Computed values

Within r²SCAN+U, AlCrO4 (Cmmm) is found to have a 11 component of the elastic stiffness tensor in Voigt notation of 534 GPa, a 12 component of the elastic stiffness tensor in Voigt notation of 23.7 GPa, a 13 component of the elastic stiffness tensor in Voigt notation of 107 GPa, a 22 component of the elastic stiffness tensor in Voigt notation of 415 GPa, a 23 component of the elastic stiffness tensor in Voigt notation of 159 GPa and a 33 component of the elastic stiffness tensor in Voigt notation of 476 GPa.
Within DFT (r2SCAN), Gd3SbO7 (Cmcm) is found to have a r.m.s. amplitude of vibration of oxygen parallel to the a axis at 298 K of 0.094 Å, a square root of the b-axis mean-square displacement of O at 298 K of 0.084 Å and a root mean square atomic displacement (O, ∥ c, 298 K) of 0.076 Å.
tetragonal NaLi2AuI4 (I-42m) was studied in mBEEF, where its conduction-band effective mass equals 0.46 m_e.
Within r²SCAN+U, braunite (Mn7SiO12) (at T = 600 K) is found to have a lattice contribution to the thermal conductivity of 2.2 W m-1 K-1, a phonon thermal conductivity of the isotopically pure crystal of 2.2 W m-1 K-1, a lattice contribution to the thermal conductivity with 100 nm grains of 1.9 W m-1 K-1, a phononic thermal diffusivity of 0.60 mm²/s, a constant-volume heat capacity of 3.61 MJ/(m³ K) and a heat-capacity-weighted anharmonic phonon linewidth as a percentage of frequency of 5.1.
Within r²SCAN+rVV10, triclinic Sr3LaBi4Cu2O12 (P1) is found to have a calculated energy gap including spin-orbit interaction of 0.00 eV.
orthorhombic Cu2CdSnSe2S2 (Fmm2) was studied in DFT (r2SCAN), where its calculated minimum direct band gap equals 0.19 eV and its calculated energy gap including spin-orbit interaction equals 0.17 eV.
a SnSb2Te4/SnS heterobilayer was studied in r²SCAN+rVV10, where its interlayer adhesion energy equals 18.7 meV Å⁻² and its vertical distance between the layers equals 3.36 Å.
Within r²SCAN shifted to the HSE06 gap, LaFeN2 (P3121) is found to have an index of refraction at 589 nm for light polarized perpendicular to the c-axis of 3.46 and a refractive index for 589 nm light polarised parallel to the c-axis of 3.64.
triclinic In5SnSb3Te (P1) was studied in r²SCAN+rVV10, where its shear modulus equals 20 GPa and its Young's modulus equals 52 GPa.
tetragonal PtNi3Si2 (P4mm) was studied in DFT (PBEsol) (remark: without LO-TO splitting), where its highest optical phonon frequency at Γ equals 486 cm⁻¹.
Within hybrid DFT (HSE06), O vacancy in amorphous LaAlO3 (mean over sites) (remark: this method missed its lab check; a learned potential made the glass) is found to have a vertical trap level above the valence band edge for q = 0 → +1 of 1.67 eV, an EC − Et, vertical transition 0 → +1 of 3.59 eV, a vertical trap level above the valence band edge for q = -1 → 0 of 3.72 eV and an EC − Et, vertical transition -1 → 0 of 1.53 eV.
an Ir(110) contact to 1L PbI2 was studied in r²SCAN+rVV10 (remark: the sheet didn't stay whole), where its rigid work of separation equals 1.228 J m-2, its vertical distance between the monolayer and the surface equals 2.50 Å and its contact work function equals 4.997 eV.
Within DFT (r2SCAN), tetragonal CaAuAl3 (I4mm) is found to have a color coordinate L* of 81, a CIELAB a* of 1, a CIELAB b* of 1 and a C* of 1.
The neutral V_Ru defect (site 1 of 3) in tetragonal Ru3CuAl4 (P4/mmm) (vs. pure elements, 32 atoms/cell) was studied in DFT (PBEsol), where its E_form equals 1.38 eV.
Sc2MoO6 (P42/mnm) was studied in r²SCAN, of the electrons alone, at long wavelengths, where its double refraction equals 0.096 and its RI equals 2.379.
rhombohedral Ca2Rh3Ir (R-3m) was studied in DFT (r2SCAN), where its incompressibility equals 146 GPa.
Within r²SCAN+rVV10, Cs2Rb2CdAs2 (R-3m) is found to have an avg. Bader vol. (Cs) of 43.9 Å³, an avg. Bader vol. (Rb) of 34.6 Å³, an avg. Bader vol. (Cd) of 39.9 Å³ and an avg. Bader vol. (As) of 51.7 Å³.
monoclinic ordered CdSnP1.5Sb0.5 (C2) (+4.5% biaxial strain in (010), no Poisson relaxation) was studied in hybrid DFT (HSE06), where its calculated energy gap equals 0.31 eV.
Within DD-r²SCANH, tetragonal ordered LiIn0.5Ga0.5S2 (I-4) is found to have a calculated energy gap of 4.46 eV.
Within r²SCAN + SOC, holes in TlAgI2 (I4/mcm) is found to have a Seebeck coefficient S at T = 300 K and doping concentration 1e+18 cm⁻³ of 526 μV/K, a Seebeck coefficient S at T = 300 K and doping concentration 1e+19 cm⁻³ of 336 μV/K, a Seebeck coefficient S at T = 300 K and doping concentration 1e+20 cm⁻³ of 192 μV/K and a Seebeck coefficient S at T = 300 K and doping concentration 1e+21 cm⁻³ of 101 μV/K.
monoclinic H2V2O5 (C2/m) was studied in r²SCAN+D3(BJ), where its E_f equals -2.06 eV per atom.
Within GW (G₀W₀@r²SCAN), SrMn4O8 (C2/m) is found to have a calculated minimum direct band gap of 2.86 eV, a calculated energy gap including spin-orbit interaction of 2.46 eV, a magnitude of the valence-band-edge exchange splitting of 1.93 eV, a CBM splitting between the two spin channels of 0.15 eV, a quasiparticle weight at the valence band maximum of 0.71 and a quasiparticle renormalization factor Z at the CBM of 0.71.
Within DFT (r2SCAN), Ni5Pt7 (Pmm2) is found to have an electronic density of states at the Fermi level N(EF) of 0.61 per eV per atom.
Within DFT (r2SCAN), Sc4AuSiN (Cmcm) is found to have a ρλ figure of merit along the worst transport axis of 59.0 ×10⁻¹⁶ Ω m².